Calculated properties

Ti2PSe2 [R-3m] by r2SCAN+rVV10 => cell volume (hexagonal axes, 15 atoms) 287.2 Å³
MgNiIn4 [I4/mcm] by r2SCAN => cell volume V 507.1 Å³, number of formula units Z 4, volume per atom 21.13 Å³